| formula | symmetry | system | method | result |
|---|---|---|---|---|
| GaCoCu₂ | #216 | - | r2SCAN meta-GGA | formation energy relative to the convex hull 61 meV/atom; cohesive energy 3.88 eV atom⁻¹; density of states at the Fermi level 0.34 per eV per atom; Sommerfeld constant without mass enhancement 3.16 mJ/(mol K²); ρ 8.87 g/cm3 |
| CuBaAsS₄ | #82 | - | r²SCAN+rVV10 | vibrational contribution to the entropy at 50 K 39.2 J/(mol K); vibrational contribution to the entropy at 100 K 95.2 J/(mol K); vibrational contribution to the entropy at 200 K 182.0 J/(mol K); vibrational contribution to the entropy at 298 K 243.6 J/(mol K); vibrational contribution to the entropy at 600 K 359.8 J/(mol K); vibrational contribution to the entropy at 1000 K 447.3 J/(mol K) |
| GaAl₂Mn₆B₆ | #12 | - | PBEsol+DMFT | electronic specific-heat coefficient γ 54.12 mJ/(mol K²) |
| ZnGeAs₂ | #115 | - | r2SCAN meta-GGA | isochoric heat capacity CV at T = 50 K 28.0 J/(mol K); isochoric heat capacity CV at T = 100 K 60.0 J/(mol K); isochoric heat capacity CV at T = 200 K 86.0 J/(mol K); isochoric heat capacity CV at T = 298 K 93.2 J/(mol K); isochoric heat capacity CV at T = 600 K 98.0 J/(mol K); isochoric heat capacity CV at T = 1000 K 99.2 J/(mol K) |
| Ir₃Rh₅ | #25 | - | r2SCAN meta-GGA | formation energy relative to the convex hull 9 meV/atom; cohesive energy 6.09 eV atom⁻¹; density of states at the Fermi level 1.09 per eV per atom; Sommerfeld constant without mass enhancement 20.64 mJ/(mol K²); ρ 16.29 g/cm3; spin-orbit-corrected formation energy per atom -0.025 eV atom⁻¹ |
| Re₃CuV₄As₄ | #107 | - | PBEsol+DMFT | electronic specific-heat coefficient γ 18.28 mJ/(mol K²) |
| TiAlScO₅ | #62 | - | r²SCAN, harmonic | upper-to-lower edge frequency ratio of the lowest phonon band gap (r2SCAN, 1 if no gap) 1; vibrational zero-point energy at the r²SCAN level 77.6 meV/atom; vibrational entropy S_vib at 298 K (r2SCAN) 118.4 J/(mol K) |
| FeReB₂ | #38 | - | PBEsol+DMFT | electronic specific-heat coefficient γ 27.112 mJ/(mol K²) |
| NiAs-type MgTe | #194 | - | r²SCAN+rVV10 | isochoric heat capacity CV at T = 50 K 18.6 J/(mol K); isochoric heat capacity CV at T = 100 K 35.4 J/(mol K); isochoric heat capacity CV at T = 200 K 45.4 J/(mol K); isochoric heat capacity CV at T = 298 K 47.8 J/(mol K); isochoric heat capacity CV at T = 600 K 49.4 J/(mol K); isochoric heat capacity CV at T = 1000 K 49.6 J/(mol K) |
| NiYGe₃ | #65 | - | r²SCAN, harmonic, at constant volume | constant-volume heat capacity at 298 K (r2SCAN, harmonic approximation) 117.0 J/(mol K) |
| YTiCu2 | P4/mmm | - | PBEsol+DMFT | electronic specific-heat coefficient γ 18.988 mJ/(mol K²) |
| AuNbTi₂ | #123 | - | r2SCAN meta-GGA | formation energy relative to the convex hull 80 meV/atom; cohesive energy 5.06 eV atom⁻¹; density of states at the Fermi level 1.08 per eV per atom; Sommerfeld constant without mass enhancement 10.20 mJ/(mol K²); ρ 9.57 g/cm3; spin-orbit-corrected formation energy per atom -0.282 eV atom⁻¹ |
| MoW₂Nb | #216 | - | r2SCAN meta-GGA | formation energy relative to the convex hull 2 meV/atom; cohesive energy 7.08 eV atom⁻¹; density of states at the Fermi level 0.45 per eV per atom; Sommerfeld constant without mass enhancement 4.24 mJ/(mol K²); ρ 14.22 g/cm3; spin-orbit-corrected formation energy per atom -0.074 eV atom⁻¹ |
| AuPdRhHf | #47 | - | r2SCAN meta-GGA | formation energy relative to the convex hull 0.0 meV/atom; cohesive energy 5.62 eV atom⁻¹; density of states at the Fermi level 0.13 per eV per atom; Sommerfeld constant without mass enhancement 1.20 mJ/(mol K²); ρ 15.1 g/cm3; spin-orbit-corrected formation energy per atom -0.804 eV atom⁻¹ |
| WVB₄ | #51 | periodic 2/2 multilayer | PBEsol+DMFT | electronic specific-heat coefficient γ 7.530 mJ/(mol K²) |
| Sc₃Y₅Se₈ | #166 | - | r2SCAN meta-GGA | formation energy relative to the convex hull 27 meV/atom; cohesive energy 5.22 eV atom⁻¹; density of states at the Fermi level 0.53 per eV per atom; Sommerfeld constant without mass enhancement 20.0 mJ/(mol K²); ρ 5.56 g/cm3 |